DFT results

Within PBEsol, ZnSn₂Pb₃Te₆ (space group C2/m, no. 12) is found to have a unit cell volume of 738.8 Å³ and a number of atoms in the cell of 24.
Mg3TaO5 (space group P2/c) was studied in r2SCAN, where its volume of the conventional unit cell equals 377.3 Å³ and its number of formula units Z equals 4.
Within PBEsol, Pb₃Y (space group Pm3̄m, no. 221) is found to have a volume of the unit cell (4 atoms) of 111.1 Å³.
Within r2SCAN+rVV10, CrZn₂Cs₂Te₄ (space group C2/m, no. 12) is found to have a unit cell volume of 598.0 Å³ and a number of formula units Z of 2.
Within r2SCAN, Mn5Au (space group Cmmm) is found to have a unit-cell volume (Z = 2) of 183.7 Å³.
Within r2SCAN, Sc2O (space group I41/amd) is found to have a cell volume of 186.1 Å³ and a number of atoms in the cell of 12.
Within PBEsol, Sn₄Pt₄Mn₃Li (space group P4̄3m, no. 215) is found to have a cell volume of 231.0 Å³, a number of atoms in the cell of 12 and a volume per atom of 19.25 Å³.
Within r2SCAN, BeSe (space group P4₂/mnm, no. 136) is found to have a volume of the conventional unit cell of 144.0 Å³ and a number of formula units Z of 4.